DFT results

| compound | space group | method | remark | result |
|---|---|---|---|---|
| Th3GeC2 | P63/mmc | PBEsol | - | cell volume 257.6 Å³; number of atoms in the cell 12 |
| La8RhGe5 | I-4 | r2SCAN | - | unit cell volume 815.4 Å³; number of formula units Z 2; volume per atom 29.12 Å³ |
| Al4In2PSb5 | No. 8 | PBEsol | - | unit-cell volume (Z = 2) 705.7 Å³ |
| PtMo2S3Se3 | P3m1 | SCAN+rVV10 | - | unit cell volume (9 atoms) 178.0 Å³; volume per atom 19.77 Å³ |
| HfSnO4 | P4/mmm | PBEsol | - | unit cell volume 64.76 Å³; number of formula units Z 1 |
| NbTaO5 | No. 8 | PBE | - | cell volume V (Z = 2) 199.1 Å³ |
| FePd2Ni | No. 123 | PET-OMat-S (machine-learned potential) | - | unit-cell volume (4 atoms) 53.99 Å³ |
| SnNb5Ta2 | No. 139 | r2SCAN | - | unit-cell volume 296.2 Å³; number of formula units Z 2 |
| Tl3ZnAsSe4 | No. 1 | CHGNet 0.3.0 (machine-learned potential) | doubtful: it relaxed to a cell whose proportions differ from the given one's by over 8% | unit cell volume (Z = 1) 270.4 Å³; volume per atom 30.04 Å³ |
| Zn3Cu2Au4 | No. 12 | PET-OMAD-S (machine-learned potential) | - | volume of the conventional unit cell (18 atoms) 263.4 Å³ |
| Fe4NaAs12 | No. 204 | PBE | - | cell volume V (34 atoms) 583.8 Å³; volume per atom 17.17 Å³ |
| GaMg2SbO6 | No. 146 | HSE06 | - | volume of the unit cell (hexagonal axes, Z = 3) 309.9 Å³ |
| AlGaInSc | No. 47 | SevenNet-l3i5 (machine-learned potential) | - | unit cell volume (4 atoms) 77.17 Å³ |
| CoGeCrO4 | No. 62 | PBE+U | - | volume of the conventional unit cell (28 atoms) 335.4 Å³ |
| NiYSi3 | No. 65 | optB86b-vdW | - | cell volume (Z = 4) 324.6 Å³ |
| ordered Ti1.5Hf1.5N4 | No. 44 | r2SCAN | - | volume of the conventional unit cell 337.8 Å³; number of atoms in the cell 28; volume per atom 12.06 Å³ |